DFT results

crystal & space group & functional & elastic shear modulus [GPa] & Young's modulus [GPa] & ν & density [g/cm^3] & inverse volume compressibility [GPa] & universal anisotropic index \\
\hline
C$_{16}$H$_{10}$CdN$_6$S$_2$ & P-1 & r²SCAN+rVV10 & 10.7 & 27.4 & 0.28 & 2.00 & 15.7 & 5.3 \\
SrCu$_2$(SeO$_3$)$_2$Cl$_2$ & P2$_1$ & r²SCAN & 24.2 & 61.8 & 0.28 & 4.30 & 45.7 & 0.75 \\